Formula  Space group  Functional  Result
Ba$_2$Ge$_3$Sn  Pmm2  PET-OMat-S (machine-learned potential)  unit cell volume 186.3 Å³; number of formula units Z 1
β-K$_2$CrO$_4$  -  rev-vdW-DF2  unit cell volume (28 atoms) 464.0 Å³
In2GaAlSb4  Pmm2  PBEsol  unit cell volume (8 atoms) 253.3 Å³
Ca4SnTe5  I4/mmm  r²SCAN  unit cell volume (Z = 2) 653.5 Å³
InGa4As5  Imm2  GFN1-xTB (tight binding)  unit cell volume 483.6 Å³; number of formula units Z 2
Ba2InO3Cl  P4/nmm  r²SCAN  unit cell volume 270.6 Å³; number of atoms in the cell 14
Li$_2$CrCl$_4$  C2/m  r2SCAN+rVV10  unit cell volume (Z = 2) 268.5 Å³
NiB  Pmma  r²SCAN  unit cell volume 34.00 Å³; number of atoms in the cell 4; volume per atom 8.500 Å³
LaMn2Ge2  I4/mmm  PBE  unit cell volume 190.5 Å³; number of formula units Z 2
Sn$_2$Ge$_7$Si$_3$  P3m1  SG4  unit cell volume (12 atoms) 283.6 Å³
Mn$_3$CdGe$_2$  P6/mmm  PBEsol  unit cell volume (Z = 1) 94.49 Å³
RuIrSi4  P4/mmm  PET-OMat-S (machine-learned potential)  unit cell volume (6 atoms) 93.32 Å³
TiTaB$_4$  P6/mmm  r²SCAN  unit cell volume (Z = 1) 52.80 Å³
Be3N2  Ia-3  r²SCAN  unit cell volume 534.4 Å³; number of atoms in the cell 80
KNi4P3  P4/mmm  PBEsol  unit cell volume 123.2 Å³; number of atoms in the cell 8
Sc$_3$Cu$_2$Zn  P4/mmm  r2SCAN+SOC  unit cell volume 104.7 Å³; number of formula units Z 1
CrFe2Ni5  I4/mmm  MEAM (force field)  unit cell volume 181.2 Å³; number of formula units Z 2
CoF2  Fm-3m  r2SCAN+U  unit cell volume (12 atoms) 123.6 Å³; volume per atom 10.30 Å³
ordered InP$_{0.25}$As$_{0.75}$  P-43m  PET-OMat-S (machine-learned potential)  unit cell volume (8 atoms) 230.7 Å³
Cr$_2$RuPt$_9$  P4/mmm  r²SCAN  unit cell volume 179.3 Å³; number of atoms in the cell 12
Na3As-type Na$_3$Sb  -  MS2  unit cell volume (Z = 2) 231.8 Å³
ZrOTe  Cmcm  r2SCAN+rVV10  unit cell volume (Z = 4) 251.3 Å³; volume per atom 20.94 Å³
Nb6Mn6Ge4BSb  P-62m  r²SCAN  unit cell volume 273.1 Å³; number of atoms in the cell 18; volume per atom 15.17 Å³
Li5Fe4SiO4(PO4)3  P1  r2SCAN+U  unit cell volume 336.7 Å³; number of atoms in the cell 29
CdSc$_4$InO$_8$  F-43m  r²SCAN  unit cell volume 738.6 Å³; number of formula units Z 4
RbAuS$_2$  P4/mbm  LDA  unit cell volume 195.0 Å³; number of atoms in the cell 8; volume per atom 24.37 Å³
LiMgPSe$_4$  I-4  r2SCAN+rVV10  unit cell volume 362.9 Å³; number of formula units Z 2; volume per atom 25.92 Å³
CuRuO3  P-1  r²SCAN  unit cell volume 839.2 Å³; number of atoms in the cell 80
K₂AgCuTe₂  P6̄m2, hexagonal  r²SCAN  unit cell volume 182.7 Å³; number of atoms in the cell 6
Mn3Ni2PtSb3  P3m1  r²SCAN  unit cell volume (9 atoms) 162.3 Å³
Fe$_3$As  P6$_3$/mmc  r²SCAN  unit cell volume (Z = 2) 101.2 Å³; volume per atom 12.65 Å³
NbMoS$_4$  P2/m  GFN1-xTB (tight binding)  unit cell volume 102.1 Å³; number of formula units Z 1